Simulation summary

Crystal  Symmetry  Case  Functional  avg. NN distance r_NN [Å]  min. Y–1NN distance [Å]  Longest Y bond length in the first coordination shell [Å]
trigonal yttrium(III) selenide (Y₂Se₃)  P3̄m1  +0.75% shear strain between [1-100] and [0001]  PBEsol  2.820  2.749  3.130